Calculated properties

Task: estimate the r2SCAN result for C10H10BrNS (P-1).
Answer: non-SOC r2SCAN band gap 2.63 eV

Task: estimate the PBEsol result for germanium carbide (#115) (using the SiC cell parameters).
Answer: mean density of states in a window of roughly ±0.2 eV centred on E$_{F}$ 0.302 states/eV per atom

Q: What does r2SCAN give for CaAl$_{2}$Te$_{2}$Se$_{2}$ (#30)?
A: The electron band mass is 0.42 m_0.

Task: estimate the r2SCAN result for Ti5Pd4In (Pmmm).
Answer: ħω_p 3.62 eV, RMS Fermi velocity 3.22 ×10⁵ m/s, electrical resistivity times electron MFP 13.0 ×10⁻¹⁶ Ω m², plasma frequency along the direction where it is lowest 2.71 eV, largest principal value of ω$_{p}$ 4.38 eV and product of resistivity and electron mean free path along the most favourable axis 9.14 ×10⁻¹⁶ Ω m²

Task: estimate the PET-OMat-S (machine-learned potential) result for ScCuNiSn (#216).
Answer: volume 15.8 A^3/atom

Q: What does HSE06 give for NaAlSe2 (I4/mcm)?
A: The calculated band gap E$_{g}$ is 3.21 eV.

Q: What does r2SCAN give for SrGa$_{2}$Al$_{3}$ (#12)?
A: The average Bader charge of Sr is 1.36 e, the average Bader charge of Ga is -1.57 e and the average Bader charge of Al is 0.60 e.

Task: estimate the r2SCAN result for AgScSnS$_{4}$ (#74).
Answer: energy above the convex hull 0.0 meV per atom, E$_{coh}$ per atom 4.18 eV per atom, D$_{calc}$ 4.26 g/cm3 and formation energy with SOC -1.036 eV per atom

Task: estimate the WC result for ordered Co$_{2}$FeSn$_{0.25}$Si$_{0.75}$ (#221).
Answer: mean density of states in a window of roughly ±0.4 eV centred on E$_{F}$ 1.100 states/eV per atom, near-E$_{F}$ spin polarization -64.18 % and max. atomic spin moment m$_{s}$ 2.754 μ_B

Q: What does r2SCAN give for BaMg$_{3}$Al$_{2}$ (#12)?
A: The single-crystal elastic constant C11 is 53.2 GPa, the single-crystal elastic constant C12 is 26.0 GPa, the single-crystal elastic constant C13 is 31.3 GPa, the single-crystal elastic constant C22 is 65.9 GPa, the single-crystal elastic constant C23 is 22.3 GPa and the single-crystal elastic constant C33 is 56.6 GPa.

Task: estimate the r2SCAN shifted to the HSE06 gap+SOC result for AcHAt$_{2}$ (#160).
Answer: lowest photon energy with direct absorption coefficient α$_{dir}$ ≥ 1 μm⁻¹ 3.29 eV, calculated E$_{onset}$ − E$_{g}$ 0.12 eV, lowest photon energy with direct absorption coefficient α$_{dir}$ ≥ 10 μm⁻¹ 3.48 eV, direct absorption coefficient at 589 nm 0.00 per μm and photovoltaic efficiency limit of a 0.5 μm film from direct optical transitions 2.4 %

Q: What does HSE06 give for the (10-10) surface of In2AlAs3 (P-3m1) (13.6 Å film)?
A: The work function Φ is 4.53 eV.